Computed values

At the r2SCAN level, Y₃NiBi₃ (space group #119) shows a unit cell volume of 389.8 Å³ and a number of atoms in the cell of 14. At the PBE+D3(BJ) level, VPBr (space group P63mc) shows a cell volume V of 108.9 Å³, a number of atoms in the cell of 6 and a volume per atom of 18.15 Å³. According to PBEsol, CrTiN2 (space group P4/mmm) has a cell volume V of 35.72 Å³, a number of formula units Z of 1 and a volume per atom of 8.931 Å³. At the r2SCAN level, AcAgO2 (space group R-3m) shows a unit cell volume (hexagonal axes) of 254.6 Å³, a number of atoms in the cell of 12 and a volume per atom of 21.22 Å³. According to EAM (force field), Fe₂Ni₃Pd (space group #123) (remark: doubtful: it relaxed to a cell whose proportions differ from the given one's by over 8%) has a unit-cell volume (Z = 1) of 71.40 Å³. According to PET-MAD-S 1.6 (machine-learned potential), Ba4Mg2Sb3As (space group Cm) has a unit cell volume of 742.3 Å³, a number of formula units Z of 2 and a volume per atom of 37.11 Å³. According to r2SCAN, Sn4Cd5PbSe2Te8 (space group Amm2) has a unit cell volume (Z = 2) of 1183 Å³. According to PBEsol, KRb₂Pb₂Cl₈ (space group #2) has a volume of the unit cell of 530.1 Å³ and a number of formula units Z of 1. At the N12 level, Hg2AlIn7Sb8Te2 (space group Pm) shows a unit cell volume (20 atoms) of 687.7 Å³. According to PET-OMat-S (machine-learned potential), In₃GaN₃As (space group #156) has a cell volume of 141.5 Å³ and a number of formula units Z of 1. According to r2SCAN, full-Heusler Ru₂TiSi has a cell volume (16 atoms) of 211.7 Å³. At the PET-OMat-S (machine-learned potential) level, trigonal Te (space group P3121) shows a unit cell volume of 105.5 Å³ and a number of atoms in the cell of 3. According to r2SCAN+rVV10, C₁₈H₁₄N₂ (space group #4) has a unit cell volume (Z = 2) of 601.8 Å³. At the PBEsol level, HgZn₂S₃ (space group #5) shows a volume of the conventional unit cell (Z = 2) of 229.9 Å³. At the r2SCAN+SOC level, Lu₂Pt₂Al (space group #12) shows a cell volume (Z = 2) of 196.5 Å³. At the PET-OMat-S (machine-learned potential) level, Pd2Ag3Cu2Ga (space group Pmmm) shows a unit cell volume of 122.5 Å³ and a number of formula units Z of 1. At the rev-vdW-DF2 level, AlBN₂ (space group #6) shows a unit cell volume of 38.30 Å³, a number of atoms in the cell of 4 and a volume per atom of 9.574 Å³. According to r2SCAN+D3(BJ)-ATM, Cd₄HgS₄Te (space group #119) has a cell volume of 539.1 Å³ and a number of formula units Z of 2. At the WC level, cubic KBH4 (space group F-43m) shows a conventional cell volume (Z = 4) of 279.5 Å³. According to r2SCAN, Ta₂CrIr (space group #123) has a unit cell volume (4 atoms) of 61.39 Å³ and a volume per atom of 15.35 Å³. According to SCAN+rVV10, MgCdHg₂Se₄ (space group #25) has a unit cell volume of 223.2 Å³, a number of formula units Z of 1 and a volume per atom of 27.90 Å³. According to MEAM (force field), NiFe2 (space group C2/m) (remark: doubtful: it relaxed to a cell whose proportions differ from the given one's by over 8%) has a unit cell volume of 69.89 Å³ and a number of formula units Z of 2. According to PBEsol, SrZnSb (space group #12) has a unit cell volume of 342.4 Å³, a number of formula units Z of 4 and a volume per atom of 28.53 Å³. At the r2SCAN level, AgTlTe (space group #62) shows a cell volume (12 atoms) of 341.9 Å³. According to BEEF-vdW, Pb3HgTe4 (space group Cmmm) has a conventional cell volume of 561.9 Å³ and a number of atoms in the cell of 16. At the r2SCAN level, Hf2Si2SeS (space group P4/nmm) shows a volume of the unit cell of 209.8 Å³ and a number of atoms in the cell of 12. According to PET-OMat-S (machine-learned potential), AuAg₂In (space group #119) has a unit cell volume of 151.3 Å³ and a number of formula units Z of 2. According to PBE, wurtzite ZnTe (space group #186) has a unit cell volume (4 atoms) of 118.1 Å³ and a volume per atom of 29.52 Å³. According to rSCAN, WC-type MoC has a conventional cell volume (Z = 1) of 20.57 Å³ and a volume per atom of 10.29 Å³. According to HSE12s, SrLaPt₂Sb₂ (space group #164) has a volume of the unit cell (6 atoms) of 157.6 Å³. At the LDA level, Sn₂Cd₃Se₄Te (space group #107) shows a unit cell volume (20 atoms) of 485.1 Å³ and a volume per atom of 24.26 Å³. According to r2SCAN+rVV10, PbAl₂ZrO₆ (space group #155) has a conventional cell volume (hexagonal axes) of 311.3 Å³ and a number of formula units Z of 3.